First-principles data

CuMg$_{14}$ZnO$_{16}$ (space group No. 47)
functional: r2SCAN shifted to the HSE06 gap
refractive index for 589 nm light polarised parallel to the a-axis: 1.94
refractive index n along [010] at λ = 589 nm: 1.77
refractive index along the c axis at 589 nm: 1.70

Y$_3$TaO$_7$ (space group No. 63)
functional: r2SCAN shifted to the HSE06 gap
refractive index for 589 nm light polarised parallel to the a-axis: 2.05
refractive index n along [010] at λ = 589 nm: 2.04
refractive index along the c axis at 589 nm: 1.99

Hf$_2$ON$_2$ (space group No. 1)
functional: r2SCAN shifted to the HSE06 gap
n (λ = 589 nm, E at 54° to b): 2.57
n (λ = 589 nm, E at 36° to b): 2.58
n at 589 nm along the indicatrix axis 25° from the crystallographic c axis: 2.58

GaNpCl$_4$ (space group No. 166)
functional: r2SCAN+rVV10 shifted to the HSE06 gap
n$_o$(589 nm): 1.96
refractive index along the c axis at 589 nm: 1.99

NaAsSe$_3$ (space group No. 4)
functional: r2SCAN+rVV10 shifted to the HSE06 gap
n at 589 nm along the indicatrix axis 20° from the crystallographic c axis: 2.97
RI at 589 nm (vibration direction 23° from a): 3.62
refractive index n along [010] at λ = 589 nm: 3.29

CsTlB2Cl8 (space group R-3)
functional: r2SCAN+rVV10 shifted to the HSE06 gap
n$_o$(589 nm): 1.76
refractive index along the c axis at 589 nm: 1.75

KS$_6$Br (space group No. 2)
functional: r2SCAN+rVV10 shifted to the HSE06 gap
n (λ = 589 nm, E at 23° to b): 1.92
n at 589 nm along the indicatrix axis 33° from the crystallographic c axis: 2.02
RI at 589 nm (vibration direction 3° from a): 2.54

C26H24CdF2N8O10 (space group P-1)
functional: r2SCAN+rVV10 shifted to the HSE06 gap
RI at 589 nm (vibration direction 24° from a): 1.53
refractive index at 589 nm nearly normal to the ac plane: 1.87
n at 589 nm along the indicatrix axis 23° from the crystallographic c axis: 1.94

Na$_2$CdO$_2$ (space group No. 14)
functional: r2SCAN shifted to the HSE06 gap
refractive index n along [010] at λ = 589 nm: 1.98
RI at 589 nm (vibration direction 45° from a): 1.99
n at 589 nm along the indicatrix axis 44° from the crystallographic c axis: 2.10

Rb2NaOBr (space group P4/mmm)
functional: r2SCAN+rVV10 shifted to the HSE06 gap
n$_o$(589 nm): 1.78
refractive index along the c axis at 589 nm: 1.73

Ba4Ru3PoO12 (space group C2/m)
functional: r2SCAN shifted to the HSE06 gap
n at 589 nm along the indicatrix axis 54° from the crystallographic c axis: 2.19
refractive index n along [010] at λ = 589 nm: 2.17
RI at 589 nm (vibration direction 36° from a): 2.35

LaSc(BO$_3$)$_2$ (space group No. 148)
functional: r2SCAN shifted to the HSE06 gap
n$_o$(589 nm): 1.84
refractive index along the c axis at 589 nm: 1.78

Ba3ZrV2O9 (space group C2)
functional: r2SCAN+U shifted to the HSE06 gap
refractive index n along [010] at λ = 589 nm: 2.30
n at 589 nm along the indicatrix axis 44° from the crystallographic c axis: 2.33
RI at 589 nm (vibration direction 44° from a): 2.40

AgF (space group P63/mmc)
functional: r2SCAN shifted to the HSE06 gap
n$_o$(589 nm): 2.02
refractive index along the c axis at 589 nm: 2.04
measured: AgF (Fm-3m): refractive index 1.8 (at 589 nm); AgF (phase not stated): refractive index 1.73 (extrapolated to infinite wavelength)

Zr2Ni2InSb (space group Pm)
functional: r2SCAN shifted to the HSE06 gap+SOC
RI at 589 nm (vibration direction 14° from a): 4.41
refractive index n along [010] at λ = 589 nm: 4.62
n at 589 nm along the indicatrix axis 33° from the crystallographic c axis: 4.59

RbSrPuBr6 (space group P-31c)
functional: r2SCAN+rVV10 shifted to the HSE06 gap
n$_o$(589 nm): 1.67
refractive index along the c axis at 589 nm: 1.65

C$_8$H$_6$O$_4$ (space group No. 2)
functional: r2SCAN+rVV10 shifted to the HSE06 gap
RI at 589 nm (vibration direction 27° from a): 1.52
n (λ = 589 nm, E at 32° to b): 1.90
n at 589 nm along the indicatrix axis 38° from the crystallographic c axis: 2.19

Cs$_2$KTlO$_3$ (space group No. 12)
functional: r2SCAN+rVV10 shifted to the HSE06 gap
RI at 589 nm (vibration direction 39° from a): 1.91
refractive index n along [010] at λ = 589 nm: 2.02
n at 589 nm along the indicatrix axis 51° from the crystallographic c axis: 2.02

C$_{23}$H$_{29}$O$_4$P (space group No. 1)
functional: r2SCAN+rVV10 shifted to the HSE06 gap
n (λ = 589 nm, E at 52° to b): 1.61
n at 589 nm along the indicatrix axis 40° from the crystallographic c axis: 1.70
RI at 589 nm (vibration direction 33° from a): 1.75

Mg$_2$MnF$_6$ (space group No. 136)
functional: r2SCAN+U shifted to the HSE06 gap
n$_o$(589 nm): 1.42
refractive index along the c axis at 589 nm: 1.44

CsLiInBr$_3$ (space group No. 11)
functional: r2SCAN+rVV10 shifted to the HSE06 gap
RI at 589 nm (vibration direction 13° from a): 1.84
refractive index n along [010] at λ = 589 nm: 1.88
n at 589 nm along the indicatrix axis 20° from the crystallographic c axis: 1.89

KGeSb (space group No. 160)
functional: r2SCAN+rVV10 shifted to the HSE06 gap
n$_o$(589 nm): 4.55
refractive index along the c axis at 589 nm: 3.06

C$_5$H$_5$NS (space group No. 14)
functional: r2SCAN+rVV10 shifted to the HSE06 gap
index of refraction at 589 nm approximately perpendicular to the bc-plane: 1.70
refractive index n along [010] at λ = 589 nm: 2.21
n at 589 nm along the indicatrix axis 7° from the crystallographic c axis: 2.35

CsTlCeCl6 (space group P-31c)
functional: r2SCAN+rVV10 shifted to the HSE06 gap
n$_o$(589 nm): 1.91
refractive index along the c axis at 589 nm: 1.78

C$_{15}$H$_{24}$N$_2$O$_4$ (space group No. 1)
functional: r2SCAN+rVV10 shifted to the HSE06 gap
n at 589 nm along the indicatrix axis 44° from the crystallographic c axis: 1.58
n (λ = 589 nm, E at 24° to b): 1.72
RI at 589 nm (vibration direction 37° from a): 1.77

Co$_3$NbO$_8$ (space group No. 9)
functional: r2SCAN+U shifted to the HSE06 gap
n at 589 nm along the indicatrix axis 21° from the crystallographic c axis: 2.87
RI at 589 nm (vibration direction 21° from a): 3.08
refractive index n along [010] at λ = 589 nm: 3.30

K$_3$NpO$_4$(OH)$_2$·2H$_2$O (space group No. 14)
functional: r2SCAN shifted to the HSE06 gap+SOC
n at 589 nm along the indicatrix axis 43° from the crystallographic c axis: 1.62
refractive index n along [010] at λ = 589 nm: 1.74
RI at 589 nm (vibration direction 14° from a): 1.78

Cs$_2$SiBrCl$_5$ (space group No. 107)
functional: r2SCAN+rVV10 shifted to the HSE06 gap
n$_o$(589 nm): 1.77
refractive index along the c axis at 589 nm: 1.79

PdGeSeS$_2$ (space group No. 12)
functional: r2SCAN+rVV10 shifted to the HSE06 gap
refractive index for 589 nm light polarised parallel to the a-axis: 2.81
refractive index n along [010] at λ = 589 nm: 3.38
index of refraction at 589 nm for light polarized perpendicular to the ab-plane: 3.39

Ca$_3$PbF$_2$ (space group No. 63)
functional: r2SCAN shifted to the HSE06 gap
refractive index for 589 nm light polarised parallel to the a-axis: 2.55
refractive index n along [010] at λ = 589 nm: 4.09
refractive index along the c axis at 589 nm: 4.13

C$_7$H$_8$CuIN$_2$O (space group No. 2)
functional: r2SCAN+rVV10 shifted to the HSE06 gap
n at 589 nm along the indicatrix axis 46° from the crystallographic c axis: 1.82
n (λ = 589 nm, E at 42° to b): 2.05
RI at 589 nm (vibration direction 50° from a): 2.19

MgZnSeS (space group No. 160)
functional: r2SCAN shifted to the HSE06 gap
n$_o$(589 nm): 2.33
refractive index along the c axis at 589 nm: 2.27